Simulation summary

Q: What does r²SCAN give for SrIrSb [P213]?
A: The unit-cell volume (Z = 4) is 329.3 Å³.

Task: estimate the r²SCAN+D3(BJ)-ATM result for RbK2TaSe4 [I-42m].
Answer: unit-cell volume 585.1 Å³ and number of atoms in the cell 16

Q: What does GGA-PBE give for Nd2Cr2GeS8 [Cmc21]?
A: The unit-cell volume is 1106 Å³ and the number of atoms in the cell is 52.

Q: What does r²SCAN give for ZnHfMoO6 [P-1]?
A: The unit-cell volume is 824.4 Å³, the number of atoms in the cell is 72 and the volume per atom is 11.45 Å³.

Q: What does r²SCAN give for Hf5Ga3 [P63/mcm]?
A: The unit-cell volume is 311.7 Å³ and the number of formula units Z is 2.

Task: estimate the rev-vdW-DF2 result for potassium blue bronze (K3Mo10O30).
Answer: unit-cell volume 1220 Å³ and number of formula units Z 2

Task: estimate the RPBE result for LuTaO4 [Pc].
Answer: unit-cell volume 153.9 Å³ and number of atoms in the cell 12

Q: What does r²SCAN give for divanadium pentoxide [P21/c]?
A: The unit-cell volume is 375.8 Å³, the number of atoms in the cell is 28 and the volume per atom is 13.42 Å³.

Task: estimate the rVV10 result for V2CrS6 [P-31m].
Answer: unit-cell volume (9 atoms) 159.5 Å³

Q: What does MACE-MPA-0+D3(BJ) (machine-learned potential) give for CsLiMgS2 [I-4m2]?
A: The unit-cell volume (10 atoms) is 241.3 Å³.

Q: What does CHGNet 0.3.0 (machine-learned potential) give for cubic strontium hafnium oxide [Pm-3m]?
A: The unit-cell volume (Z = 1) is 71.18 Å³ and the volume per atom is 14.24 Å³.

Task: estimate the MS2 result for Ba4Ag3Ge20 [Pm-3n].
Answer: unit-cell volume (Z = 2) 1253 Å³